| compound | symmetry | method | result |
|---|---|---|---|
| Mg3Sc2Ru | P4/mmm | PBEsol+DMFT | electronic heat capacity coefficient γ 6.624 mJ/(mol K²) |
| inverse perovskite Ti3InN | - | PBEsol+DMFT | electronic heat capacity coefficient γ 14.655 mJ/(mol K²) |
| FeRh4Al3 | P4/mmm | r²SCAN | energy above hull 6 meV/atom; cohesive energy 5.59 eV/atom; states at Fermi level 0.25 per eV per atom; unenhanced Sommerfeld coefficient 4.64 mJ/(mol K²); density 8.59 g/cm³ |
| NbZn3Ga3 | R-3m | r²SCAN | energy above hull 0.0 meV/atom; cohesive energy 2.97 eV/atom; states at Fermi level 0.20 per eV per atom; unenhanced Sommerfeld coefficient 3.29 mJ/(mol K²); density 7.07 g/cm³ |
| Nb2Co3Sn2 | R3m | PBEsol+DMFT | electronic heat capacity coefficient γ 58.142 mJ/(mol K²) |
| BaAgAuIn | R3m | r²SCAN | energy above hull 64 meV/atom; cohesive energy 3.17 eV/atom; states at Fermi level 0.52 per eV per atom; unenhanced Sommerfeld coefficient 4.92 mJ/(mol K²); density 8.16 g/cm³; formation energy with spin-orbit coupling -0.491 eV/atom |
| CaMnTi(PO4)3 | Cc | r2SCAN+U | isochoric heat capacity (50 K) 45 J/(mol K); isochoric heat capacity (100 K) 121 J/(mol K); isochoric heat capacity (200 K) 229 J/(mol K); isochoric heat capacity (298 K) 295 J/(mol K); isochoric heat capacity (600 K) 389 J/(mol K); isochoric heat capacity (1000 K) 425 J/(mol K) |
| chalcopyrite NaPN2 | I-42d | r²SCAN | vibrational entropy (50 K) 2.0 J/(mol K); vibrational entropy (100 K) 11.2 J/(mol K); vibrational entropy (200 K) 34.4 J/(mol K); vibrational entropy (298 K) 56.4 J/(mol K); vibrational entropy (600 K) 108.8 J/(mol K); vibrational entropy (1000 K) 155.2 J/(mol K) |